Zr2Mo3N5 (zirconium molybdenum nitride) [No. 187] by DFT-r2SCAN → unit cell volume (10 atoms) 109.1 Å³, volume per atom 10.91 Å³
RbGaF3 (rubidium gallium fluoride) [No. 2] by vdW-DF2 → unit cell volume (10 atoms) 200.0 Å³, volume per atom 20.00 Å³
CdGdPtGe2 (cadmium gadolinium platinum germanide) [No. 22] by SevenNet-l3i5 (machine-learned potential) → unit cell volume (20 atoms) 403.1 Å³
ZnHfO3 [R-3c] by DFT-HSE06 → unit cell volume (hexagonal axes, Z = 6) 355.8 Å³
O4 Si1 Ti1 [No. 166] by MACE-MPA-0 (machine-learned potential) → unit cell volume (hexagonal axes, 36 atoms) 741.4 Å³
Ba-Ir compound Ba5Ir2 [No. 15] by DFT-r2SCAN → unit cell volume (28 atoms) 1067 Å³
V-W compound V3W [No. 225] by PW91 → unit cell volume (16 atoms) 227.3 Å³, volume per atom 14.20 Å³
ScPtCo2 [P4/mmm] by SevenNet-0 (machine-learned potential) (remark: doubtful: it relaxed to a cell whose proportions differ from the given one's by over 8%) → unit cell volume 57.24 Å³, number of formula units Z 1
Ti-Au-In compound TiAuIn2 [No. 123] by DFT (LDA) → unit cell volume 72.75 Å³, number of formula units Z 1
SrCaMg4O6 (strontium calcium magnesium oxide) [No. 12] by mBEEF → unit cell volume (24 atoms) 285.4 Å³, volume per atom 11.89 Å³
TiSi (titanium silicide) [No. 216] by DFT-r2SCAN → unit cell volume (8 atoms) 194.6 Å³
PdClF [I41] by r2SCAN+rVV10 → unit cell volume 429.8 Å³, number of formula units Z 8